Co₃PdPt₂ (No. 38); PBEsol+DMFT; maximum long-time d-shell magnetic moment in the paramagnetic phase: 1.512 μ_B; maximum equal-time d-shell moment: 1.876 μ_B; mass enhancement factor: 3.016
Janus SnSeS (P3m1), interstitial Se, in the growth that favours it most; r2SCAN+rVV10 with HSE06 band edges (remark: further charges may be stable); formation energy (charge +3, Fermi level at VBM): -0.77 eV; formation energy (charge +2, Fermi level at VBM): -0.20 eV
LaNi₆Ge₄ (No. 187); r2SCAN; V/N: 14.0 Å3/atom
Ba8Rh3Ag (R-3m); r2SCAN+rVV10; interstitial electron count per f.u.: 0.16
Ca₇Si₃N₂ (No. 10); r2SCAN; elastic stiffness constant C46: 5.9 GPa
Sn₆Te₃SeS₂ (No. 12); r2SCAN+rVV10; V/N: 28.2 Å3/atom
(100) Mg₂Sn₂GeO₈ surface (No. 12), 5.0 Å thick layer; HSE06; γ_surf: 0.58 J m-2
SrCoIn₅ (No. 123); r2SCAN; DOS at the Fermi level: 0.36 per eV per atom